DFT results

Calculations on MgCd<sub>2</sub>Se<sub>3</sub> (space group P6<sub>3</sub>mc) with r2SCAN yield a lowest ω<sub>opt</sub>(Γ) (< 0 if imaginary) of 22.57 cm⁻¹, a lattice thermal conductivity (κ<sub>xx</sub> + κ<sub>yy</sub> + κ<sub>zz</sub>)/3 at 300 K of 6.186 W/mK, an in-plane (⊥ c) lattice thermal conductivity at 300 K of 6.931 W/mK, a c-axis phonon thermal conductivity κ<sub>ph</sub> at T = 300 K of 4.698 W/mK and an isotropic average of the lattice thermal conductivity tensor at 300 K in the absence of isotopic disorder of 6.368 W/mK.
Calculations on L12 Ni<sub>3</sub>Co (space group Pm-3m) (+1.6% biaxial strain in the (001) plane) with PBEsol yield a lowest ω<sub>opt</sub>(Γ) (< 0 if imaginary) of 190.3 cm⁻¹.
With PET-OMAD-S (machine-learned potential), we obtain for LaInSe2 (space group R3m) a lowest ω<sub>opt</sub>(Γ) (< 0 if imaginary) of 45.37 cm⁻¹.
With PET-OMat-S (machine-learned potential), we obtain for La<sub>2</sub>PtPdP<sub>2</sub> (space group P-6m2) (-1% biaxial strain in the (0001) plane) a lowest ω<sub>opt</sub>(Γ) (< 0 if imaginary) of 52.13 cm⁻¹.
Calculations on L12 MnNi<sub>3</sub> (+1% uniaxial strain along [110]) with PBEsol yield a lowest ω<sub>opt</sub>(Γ) (< 0 if imaginary) of 217.8 cm⁻¹.
With Hartree-Fock, we obtain for Pb2Sb2O7 (space group C2/m) a lowest ω<sub>opt</sub>(Γ) (< 0 if imaginary) of 36.64 cm⁻¹.
Calculations on Cd<sub>3</sub>Hg<sub>3</sub>Se<sub>2</sub>Te<sub>4</sub> (space group Cm) (-1.2% uniaxial strain along [010]) with PBEsol yield a lowest ω<sub>opt</sub>(Γ) (< 0 if imaginary) of 19.39 cm⁻¹.
With r2SCAN, we obtain for Ti2CSb (space group P63/mmc) a lowest ω<sub>opt</sub>(Γ) (< 0 if imaginary) of 80.37 cm⁻¹.
With r²SCAN+rVV10, we obtain for SnTe<sub>2</sub> (tin ditelluride) (space group P6<sub>3</sub>/mmc) (remark: doubtful) a lowest ω<sub>opt</sub>(Γ) (< 0 if imaginary) of -29.81 cm⁻¹.
Calculations on Cr<sub>3</sub>MnGa<sub>2</sub> (space group P4mm) with HSE03 yield a lowest ω<sub>opt</sub>(Γ) (< 0 if imaginary) of 139.5 cm⁻¹.
Calculations on Hf<sub>3</sub>Sn<sub>2</sub>S<sub>5</sub>Se<sub>5</sub> (space group P3m1) with r²SCAN+D3(BJ) yield a lowest ω<sub>opt</sub>(Γ) (< 0 if imaginary) of 11.85 cm⁻¹.
With r2SCAN, we obtain for Pb<sub>5</sub>SnTe<sub>6</sub> (space group C2/m) (+2.25% biaxial strain in the (100) plane, other dimensions held) a lowest ω<sub>opt</sub>(Γ) (< 0 if imaginary) of -47.35 cm⁻¹.